First-principles data

Ag3Fe3Sc2O3F12 (space group R32) by r²SCAN -> unit cell volume (hexagonal axes) 988.8 Å³, number of atoms in the cell 69, volume per atom 14.33 Å³
RhNi4Mo (space group C2/m) by r²SCAN -> unit cell volume 142.0 Å³, number of atoms in the cell 12
HfTiZr4Si4 (space group P4/m) by r2SCAN+SOC -> unit-cell volume 180.8 Å³, number of formula units Z 1
SnPbGe7Si (space group Cm) by GFN1-xTB (tight binding) -> unit cell volume (20 atoms) 522.7 Å³